r2SCAN+rVV10 predicts that amorphous As19Ge11Se70 (remark: a learned potential made the glass) has an electronic dielectric constant of 7.04 and a static dielectric constant of 9.24.
GAM predicts that a neutral Cs vacancy in CsKCl2F2 (space group I4mm) (30-atom cell) has a net spin moment of the cell of 1 μB and a largest spin moment on one atom of 0.119 μB.
r²SCAN gives CsAs₄N₃O₆ (space group P6/mmm) (+5.4% shear, axes [1-100] and [11-20]) (remark: doubtful) a hole mass (harmonic mean over directions) of 2.454 m_e.
r2SCAN+rVV10 with HSE06 band edges gives the PrPt₂ (111) [Fd-3m]/InSe (0001) [P6₃/mmc] interface (remark: this method failed a lab check: a barrier's change between two metals on one substrate; 4f levels left out) an electron barrier of 0.774 eV and a hole barrier of 0.348 eV.
LDA predicts that BaAu₂SnSb (space group I-4m2) (remark: doubtful: it includes the strain energy of another functional's geometry) has a formation energy of -0.5 eV/atom.
r2SCAN+rVV10 gives CsNpTiTe₅ (space group Pmma) a sizes of spin moments (with spin-orbit coupling, Np) of 3.50 μB.
r²SCAN gives beta-PbO₂ (at 600 kelvin) a frequency below which heat is carried (50%) of 69 cm-1 and a frequency below which heat is carried (90%) of 196 cm-1.
r2SCAN+rVV10 predicts that Er₅CuS₄ (space group I4/m) has a formation energy of -1.9 eV/atom.
r²SCAN gives Ag₃Al₅ (space group Amm2) a states at the Fermi level per eV per atom of its element (Ag 4d) of 0.067 and a states at the Fermi level per eV per atom of its element (Al 3p) of 0.26.
r²SCAN gives Ti₆Sn₂Sb (space group P-62m) a unscreened plasma energy of free electrons of 1.97 eV, a least unscreened plasma energy over polarisations of 1.28 eV, a lowest plasmon of 16.59 eV, a plasmonic quality −ε1/ε2 at 633 nm of 0.06, a sunlight absorbed by an opaque piece of 45 % and a daylight through a 10 nm film of 30 %.
r2SCAN+rVV10 gives GeAsP (space group P2₁) a bulk over shear modulus of 1.19, a longitudinal sound speed of 4.08 km/s, a transverse sound speed of 2.57 km/s, a mean sound speed of 2.83 km/s, a Debye temperature of 298 K and a minimum lattice thermal conductivity of 0.64 W/(m K).
r2SCAN+rVV10 gives C2H3AgN3O4Re (space group P-1) an electron mass (at 5° from a) of 13 m_e and an electron mass (at 8° from the normal to the ab plane) of 24 m_e.
r²SCAN gives Y(CO3)2 (space group I-42d) a log moment slope with log volume of 0.11 and a hydrostatic bulk modulus of 92.0 GPa.
r²SCAN gives Sr₃GeN₃ (space group R-3) a static dielectric constant of 16.
r2SCAN+U+rVV10 predicts that CsWBr₆ (space group R3m) has an energy above hull of 40 meV/atom and a density of 4.52 g/cm³.
r²SCAN gives Sr3GeO5 (space group P4/ncc) an electron Frohlich coupling of 2.38, an electron polaron binding of 128 meV, an electron polaron mass of 0.65 m_e and a mean longitudinal polar phonon of 52 meV.
r²SCAN predicts that Nb2InB (space group P63/mmc) has a quadrupole coupling size (In) of 399 MHz, a highest NQR line (In) of 66.4 MHz, a field gradient Vzz (B) of 0.06 ×10²¹ V/m², a field gradient's asymmetry (B) of 0.00, a quadrupole coupling size (B) of 0.061 MHz and a highest NQR line (B) of 0.030 MHz.
r2SCAN+D3(BJ) gives BiSe₂ (space group C2/m) (uniaxial [010] strain of -1.2%) a volume of 28 Å³/atom.
r²SCAN gives CaCo2Zn9 (space group I41/amd) a resistivity times mean free path along worst axis of 29.3 ×10⁻¹⁶ Ω m².
r2SCAN+U gives KMnCl3 (space group Pnma) an electron effective mass of 2.10 m_e.
r2SCAN+rVV10 with HSE06 band edges gives a fluorine monovacancy in NbOF₃ (space group Cmcm) (8g (0.22, 0.29, 0.25)) (remark: further charges may be stable) a transition level above valence band (+1/0) of 3.78 eV.
HSE06 predicts that a silver monovacancy in Ag₂MgSiSe₃S (space group Cm) has a transition level above valence band (0/-1) of 0.16 eV and a transition level below conduction band (0/-1) of 1.74 eV.
r2SCAN+D3(BJ)+SOC predicts that Ga4BAs3Sb2 (space group Cm) has a calculated smallest direct gap of 0.652 eV.
r2SCAN+rVV10 with HSE06 band edges predicts that the MnSb (10-11) [P6₃/mmc]/MoTe₂ (0001) [P6₃/mmc] interface (remark: this method failed a lab check: a barrier's change between two metals on one substrate) has an electron barrier of 0.23 eV and a hole barrier of 0.98 eV.
r2SCAN+rVV10 gives a C₆H₄O₄N₂·H₂O(-111) slab (space group P-1) a surface energy of 0.2 J/m2.
r²SCAN predicts that a Ni₃Be₂Si(10-10) slab (space group P-3m1) (spin polarization neglected) has a surface energy of 2.1 J/m2.
r2SCAN+U predicts that Na₆Cu₃Ti₂GeO₁₂ (space group Pc) has a density of 3.51 g/cm³ and an energy above competing phases of 97 meV/atom.
r2SCAN+U gives LaLuTi₂O₇ (space group P2₁) a formation energy of -3.6 eV/atom.
GGA-PBEsol gives VFeCoNi (space group Pmmm) (remark: doubtful) a lowest optical phonon at the zone centre (negative if imaginary) of 194.8 cm⁻¹.
r²SCAN gives CrIr₂ (space group C2/m) a longitudinal speed of sound in a polycrystal of 5.322 km/s, a transverse speed of sound in a polycrystal of 3.102 km/s and an elastic Debye temperature of 427.9 K.
r²SCAN predicts that Ag6SbF12 (space group R-3) has a log moment slope with log volume of -0.06 and a hydrostatic bulk modulus of 45.9 GPa.
r2SCAN+SOC predicts that AgZnGaTe₃ (space group Cm) (remark: The undoped crystal's own electrons and holes change the coefficient by 10 μV/K or more up to 10¹⁸ per cm³ at 600 K and up to 10¹⁹ at 900 K, and the second set's often at heavier doping and lower temperature too. Those values, of which some even have their sign reversed, hang on the gap, and on giving electrons and holes the same relaxation time. r2SCAN usually makes a gap too narrow. HSE06 gives these bands a gap of 0.83 eV) has a undoped conductivity over relaxation time (third, 300 K) of 0.00014 ×10¹⁸ per Ω m s, a undoped conductivity over relaxation time (third, 600 K) of 0.025 ×10¹⁸ per Ω m s and a undoped conductivity over relaxation time (third, 900 K) of 0.17 ×10¹⁸ per Ω m s.